## LuFe2Si2 (space group I4/mmm)
r2SCAN results
volume of the unit cell (10 atoms): 149.6 Å³